First-principles data

Q: What does r2SCAN meta-GGA give for GdMgAlTe4 (I222, No. 23)?
A: The volume of the unit cell (Z = 2) is 449.8 Å³.

Q: What does GFN1-xTB (tight binding) give for ScGa3O6 (Cm, No. 8)?
A: The volume of the unit cell is 206.7 Å³ and the number of atoms in the cell is 20.

Q: What does HSE06 hybrid DFT give for Cs2LiAgThO4 (Cm, No. 8)?
A: The volume of the unit cell (18 atoms) is 349.4 Å³.

Task: estimate the r2SCAN meta-GGA result for SrWO2N (Pmma).
Answer: volume of the unit cell 125.7 Å³, number of formula units Z 2 and volume per atom 12.57 Å³